Calculated properties

compound; space group; system; method; result
calcium silver silicide (Ca2AgSi); R3m, no. 160; -; r2SCAN+rVV10; "fractional change in magnetic moment per fractional change in volume -1.27; bulk modulus of elasticity 25.4 GPa"
BrI3K2Pt; Amm2, no. 38; -; DFT-PBEsol; softest optical mode frequency at q = 0 (negative if unstable) 31.90 cm⁻¹
Sr-Ca-Mg-In compound SrCa2Mg2In2; R-3m, no. 166; -; DFT (r2SCAN); "wavelength of the reflectance dip 420 nm; dip reflectance 48 %"
AgBi3O10P2; P1, no. 1; O self-interstitial, assuming phase equilibrium with the bulk decomposition products; r2SCAN with HSE06 band edges; formation energy with the Fermi level at midgap 1.49 eV
cobalt iron sulfide (CoFeS3); Cmc21, no. 36; -; DFT (r2SCAN); "n(Co 3d) per atom summed over filled states 7.8; occupied Co 3d band center relative to the Fermi level -2.23 eV; n(Fe 3d) per atom summed over filled states 6.8; occupied Fe 3d band center relative to the Fermi level -1.83 eV; n(S 3p) per atom summed over filled states 4.4; occupied S 3p band center relative to the Fermi level -5.02 eV"
Pt-Cu-Au compound Pt5Cu2Au; Pbam, no. 55; -; DFT (r2SCAN); product of resistivity and electron mean free path along the least favourable axis 10.6 ×10⁻¹⁶ Ω m²
Sc-Ru-Rh-In compound ScRuRhIn; Pmmm, no. 47; -; DFT (r2SCAN); "resistivity temperature coefficient α at 300 K 0.36 % per K; electrical resistivity at 77 K 1.4 μΩ·cm; lowest 8 nm nanowire resistivity among the three axes at 300 K 18 μΩ·cm; current-weighted average electron MFP ⟨ℓ⟩ at 300 K 17 nm; Drude lifetime τD at T = 300 K 26 fs; Wiedemann–Franz electronic thermal conductivity at 300 K 86 W/(m·K)"
Er-Zn compound ErZn2; Imma, no. 74; -; DFT (r2SCAN); "principal EFG component Vzz at the Zn site 5.20 ×10²¹ V/m²; asymmetry parameter of the electric field gradient at Zn 0.02; magnitude of the Zn quadrupole coupling constant 15.3 MHz; maximum zinc nuclear quadrupole resonance (NQR) frequency 4.60 MHz"